DFT results

Q: What does r²SCAN give for Cu2C3S3 in P-1 (at T = 300 K)?
A: The frequency below which heat is carried in 100 nm grains (50%) is 74 cm-1 and the frequency below which heat is carried in 100 nm grains (90%) is 274 cm-1.

Q: What does LDA give for Mg3ZnO4 in I-42m?
A: The calculated band gap is 2.87 eV.

Task: estimate the MS0 result for VTiMoS6 in P3m1 (using the WTiMoS6 cell parameters) (remark: doubtful: the average over energy may be far from the value at the Fermi level itself, and can even change the other way).
Answer: density of states within about 0.2 eV of the Fermi level 0.164 states/eV per atom

Q: What does r²SCAN+rVV10 give for La4CoCl5 in C2/m?
A: The energy of formation is -1.97 eV/atom.

Task: estimate the r²SCAN+rVV10 result for CsBaPS4 in Pnma.
Answer: mean Bader charge (Cs) 0.83 e, mean Bader charge (Ba) 1.52 e, mean Bader charge (P) 1.61 e and mean Bader charge (S) -0.99 e

Q: What does r²SCAN give for CuInBr4 in I-4?
A: The energy of formation is -0.90 eV/atom.

Task: estimate the r²SCAN with HSE06 band edges result for Al on Si's site in Cd2SnSiP4 in I-4.
Answer: transition level above valence band (+1/-1) 0.21 eV and transition level below conduction band (+1/-1) 1.75 eV

Q: What does HSE06 give for Rh2FeSn in I4/mmm?
A: The calculated band gap is 0.00 eV.

Task: estimate the r²SCAN result for Cs2BaSrBr6 in P21/c.
Answer: r2SCAN gap without the coupling 5.37 eV

Q: What does r²SCAN give for WMnRh2 in P4/mmm?
A: The absorption of a small sphere in water (400 to 700 nm) is 7.5 μm²/μm³ and the absorption of a small sphere in water (700 to 1350 nm) is 3.6 μm²/μm³.

Q: What does r²SCAN+rVV10 give for Cs3PaPu2Se6 in C2/m?
A: The electrons per atom (filled shells, Pu 5f) is 5.5, the band centre from the Fermi level (filled shells, Pu 5f) is -0.91 eV, the electrons per atom (filled shells, Se 4p) is 4.7 and the band centre from the Fermi level (filled shells, Se 4p) is -3.53 eV.

Q: What does r²SCAN+rVV10 give for Im-3m V (110) on top of Pca21 ZrO2 (210), lattice match 2 (remark: this method failed a lab check: work of separation)?
A: The work of separation is 2.17 J/m².

Task: estimate the r²SCAN with HSE06 band edges result for Hf on the La site in hexagonal La2O3 in P-3m1 (in the growth environment that most promotes this defect).
Answer: formation energy with Fermi level in mid gap -0.52 eV

Q: What does r²SCAN give for Bi2NiTcO6 in P21/c?
A: The mean spins with what they induce (Ni) is 1.87 μB and the mean spins with what they induce (Tc) is 2.87 μB.

Task: estimate the r²SCAN+U result for a random alloy of Sr1.333Ba0.667Ti6O13 in C2/m.
Answer: mixing energy 0.6 meV/atom, interaction parameter 0.028 eV per shared site, net spin moment 0.00 μB/atom, density 4.44 g/cm³ and volume above Vegard's law 0.0 %

Task: estimate the r²SCAN with HSE06 band edges result for As on Ga's site in Ga2Al2As2O9 in Pbam (in the growth that favours it most) (remark: further charges may be stable).
Answer: formation energy with Fermi level at valence band top (charge +2) -2.73 eV, formation energy with Fermi level at valence band top (charge +1) -0.52 eV, formation energy with Fermi level at valence band top (charge 0) 1.16 eV, formation energy with Fermi level at valence band top (charge -1) 5.25 eV, formation energy with Fermi level at valence band top (charge -2) 9.58 eV and formation energy with Fermi level at valence band top (charge -3) 13.94 eV

Task: estimate the r²SCAN result for Sr6Ga2N in Fm-3m.
Answer: volume 32.8 Å³/atom

Task: estimate the r²SCAN+rVV10 result for RbAgMgS2 in Cmme.
Answer: field gradient Vzz (Mg) 1.07 ×10²¹ V/m², field gradient's asymmetry (Mg) 0.08, quadrupole coupling size (Mg) 5.16 MHz, highest NQR line (Mg) 1.55 MHz, field gradient Vzz (S) 5.01 ×10²¹ V/m² and field gradient's asymmetry (S) 0.36

Task: estimate the r²SCAN result for Sc2CoRh in P4/mmm.
Answer: field gradient Vzz (Sc) -0.12 ×10²¹ V/m², field gradient's asymmetry (Sc) 0.00, quadrupole coupling size (Sc) 0.637 MHz, highest NQR line (Sc) 0.137 MHz, field gradient Vzz (Co) 0.45 ×10²¹ V/m² and field gradient's asymmetry (Co) 0.00

Task: estimate the r²SCANh result for beta-CoAl.
Answer: elastic constant C33 292 GPa, elastic constant C44 157 GPa and elastic constant C66 157 GPa

Q: What does r²SCAN give for La6NiIn2 in P-62m?
A: The nearest neighbours (La–Ni) is 2.88 Å and the nearest neighbours (La–In) is 3.40 Å.

Task: estimate the r²SCAN result for Ba2IrPdIn4 in Amm2.
Answer: interband ε2 (0.5 eV) 55, interband ε2 (0.75 eV) 45, interband ε2 (1 eV) 27, interband ε2 (1.25 eV) 26, interband ε2 (1.5 eV) 20 and interband ε2 (2 eV) 14

Task: estimate the r²SCAN result for SrMnZrN3 in P21/m.
Answer: elastic constant (C44) 71.5 GPa, elastic constant (C55) 55.8 GPa, elastic constant (C66) 66.6 GPa, elastic constant (C15) 4.6 GPa, elastic constant (C25) 11.3 GPa and elastic constant (C35) 43.6 GPa

Task: estimate the r²SCAN+rVV10 result for Zn3In2F8 in C2/m.
Answer: highest phonon frequency 452 cm-1, highest longitudinal phonon frequency at gamma 452 cm-1, mean phonon frequency 219 cm-1, Debye temperature of the mean phonon frequency 420 K, widest phonon gap 0 cm-1 and zero point energy 40.7 meV/atom

Q: What does PBEsol give for AgCu2In4 in Fmm2?
A: The volume is 19.3 Å³/atom.

Q: What does HSE06 give for C24H18N10O10 in P-1?
A: The calculated least direct gap is 3.20 eV and the calculated band gap with spin-orbit coupling is 3.18 eV.

Q: What does r²SCAN give for Cs6Ag2O in P63mc?
A: The field gradient Vzz (O) is 0.01 ×10²¹ V/m².

Task: estimate the r²SCAN result for the (001) Ti3WB4 surface in Pm (top layer Ti, then B, B, Ti and W).
Answer: work function 2.89 eV

Q: What does r²SCAN+U give for AlCrV2O6 in R3?
A: The gap slope with pressure is -7.4 meV/GPa, the calculated gap slope with log volume is 1.73 eV, the calculated least direct gap slope with log volume is 1.65 eV, the log moment slope with log volume is 0.25 and the hydrostatic bulk modulus is 233 GPa.

Task: estimate the r²SCAN result for MnFe3PtNi3 in Imm2.
Answer: net moment 1.82 μB/atom

Q: What does r²SCAN+rVV10 give for Sr2NiPd in R3m?
A: The exfoliation energy is 46.4 meV/Å², the exfoliation energy is 180 meV/atom, the layer states at Fermi level is 0.54 per eV per atom, the layer work function is 2.94 eV and the layer net moment is 1.04 μB per formula unit.

Q: What does AM05 give for the (11-20) surface of HfZr3Sb2P2 in P3m1 (7.6 Å film)?
A: The density of states within about 0.2 eV of the Fermi level is 0.549 states/eV per atom.